| Formula | Symmetry | System | Theory | Result |
|---|---|---|---|---|
| NaHSeO4 (sodium hydrogen selenate) | #14 | at 300 K | DFT-r2SCAN | lattice thermal conductivity along the a axis 1.2 W/m-K; κ_L along b 1.4 W/m-K; LTC along the c-axis 1.1 W/m-K |
| AgV2O6 | P-1 | at 300 K | DFT-r2SCAN | lattice thermal conductivity along the a axis 7.2 W/m-K; κ_L along b 5.5 W/m-K; LTC along the c-axis 5.1 W/m-K |
| K6CoSe4 | #186 | at 300 K | r²SCAN+rVV10 | lattice contribution to the thermal conductivity 1.0 W/m-K; κ_L (isotopically pure) 1.0 W/m-K; polycrystalline lattice thermal conductivity (100 nm grain size) 0.82 W/m-K; lattice component of thermal diffusivity 0.79 mm²/s; constant-volume volumetric heat capacity ρc_v 1.28 MJ/(m³ K); heat-capacity-weighted mean anharmonic linewidth relative to frequency (%) 2.5 |
| LuBi2O4I | #123 | at 300 K | DFT-r2SCAN | lattice contribution to the thermal conductivity 4.8 W/m-K; κ_L (isotopically pure) 4.8 W/m-K; polycrystalline lattice thermal conductivity (100 nm grain size) 3.7 W/m-K; lattice component of thermal diffusivity 2.4 mm²/s; constant-volume volumetric heat capacity ρc_v 1.97 MJ/(m³ K); heat-capacity-weighted mean anharmonic linewidth relative to frequency (%) 3.5 |
| In2Ga3As3S3 | #25 | at 600 K | r²SCAN+rVV10 | lattice thermal conductivity along the a axis 3.1 W/m-K; κ_L along b 1.0 W/m-K; LTC along the c-axis 1.5 W/m-K |
| PrB2O4Cl | P-1 | at 300 K | DFT-r2SCAN | lattice contribution to the thermal conductivity 3.7 W/m-K; κ_L (isotopically pure) 3.9 W/m-K; polycrystalline lattice thermal conductivity (100 nm grain size) 3.2 W/m-K; lattice component of thermal diffusivity 1.9 mm²/s; constant-volume volumetric heat capacity ρc_v 2.00 MJ/(m³ K); heat-capacity-weighted mean anharmonic linewidth relative to frequency (%) 2.4 |
| ilmenite sodium bismuthate | - | at 600 K | DFT-r2SCAN | lattice contribution to the thermal conductivity 2.5 W/m-K; κ_L (isotopically pure) 2.5 W/m-K; polycrystalline lattice thermal conductivity (100 nm grain size) 2.0 W/m-K; lattice component of thermal diffusivity 0.91 mm²/s; constant-volume volumetric heat capacity ρc_v 2.73 MJ/(m³ K); heat-capacity-weighted mean anharmonic linewidth relative to frequency (%) 5.0 |
| MgMnGa2O6 | #146 | at 300 K | r²SCAN+U | lattice thermal conductivity along the a axis 12 W/m-K; κ_L along b 12 W/m-K; LTC along the c-axis 12 W/m-K |
| Cu2CdSiTeSe3 | Cm | at 300 K | DFT-r2SCAN | lattice thermal conductivity along the a axis 3.3 W/m-K; κ_L along b 3.4 W/m-K; LTC along the c-axis 3.0 W/m-K |
| NiCr2TiO6 | R3 | at 600 K | r²SCAN+U | lattice thermal conductivity along the a axis 8.8 W/m-K; κ_L along b 8.8 W/m-K; LTC along the c-axis 8.8 W/m-K |
| Rb4CuSi2O7 | #2 | at 300 K | DFT-r2SCAN | κ_L along b 0.88 W/m-K |
| HgCdTe2 | Pnma | at 300 K | r²SCAN+rVV10 | lattice contribution to the thermal conductivity 0.36 W/m-K; κ_L (isotopically pure) 0.36 W/m-K; polycrystalline lattice thermal conductivity (100 nm grain size) 0.33 W/m-K; lattice component of thermal diffusivity 0.35 mm²/s; constant-volume volumetric heat capacity ρc_v 1.01 MJ/(m³ K); heat-capacity-weighted mean anharmonic linewidth relative to frequency (%) 7.7 |